DFT results

Crystal; Symmetry; Functional; Result
Ga3P2Sb; P3m1, #156; GGA-PBEsol; "cell volume (12 atoms) 273.0 Å³; volume per atom 22.75 Å³"
In3La5Ca; P-62m, #189; r²SCAN; "cell volume (18 atoms) 592.7 Å³; volume per atom 32.93 Å³"
PbGe2Br3Cl3; P31m, #157; rev-vdW-DF2; cell volume (Z = 1) 259.6 Å³
NbS2Br2; C2/m; r2SCAN+D3(BJ); "cell volume (20 atoms) 486.2 Å³; volume per atom 24.31 Å³"